Computed values

Formula  Symmetry  Case  Functional  Remark  Result
TaZn8  I4/mmm  -  r2SCAN meta-GGA  -  theoretical energy gap 0.00 eV
Nb2 O11 Sr1 V2  R-3m, rhombohedral  -  r2SCAN meta-GGA  -  electron eff. mass (ab plane) 0.90 mₑ; electron effective mass along c 2.7 mₑ
Ac1 Ca2 O6 U1  R3, rhombohedral  -  r2SCAN+U  -  E_above_hull 43 meV per atom; mass per unit volume 6.66 g cm⁻³
Cs1 Li1 O4 S1  F-43m, cubic  -  r2SCAN+D4  without LO-TO splitting  highest optical phonon frequency at Γ 1129 cm-1
Br4 Fe1 Na1 Rb1  P21, monoclinic  -  HSE06 hybrid DFT  -  maximum absolute local magnetic moment on Fe (atomic-sphere integration) 3.53 μB
Au1 H1 Rb1  Cmmm, orthorhombic  -  r2SCAN+rVV10  -  theoretical lowest direct energy gap with spin–orbit effects 1.27 eV
(100)-oriented Bi2 In1 S4 surface  Pbam, orthorhombic  terminated by Bi over S, S and In  r2SCAN meta-GGA  -  specific surface energy 0.30 J m-2
Cl4 Na1 Np1  Imma, orthorhombic  -  r2SCAN+rVV10  -  E_above_hull 122 meV per atom; crystal binding energy relative to isolated atoms 4.17 eV per atom; mass per unit volume 3.63 g cm⁻³; energy of formation including the spin-orbit interaction -2.242 eV per atom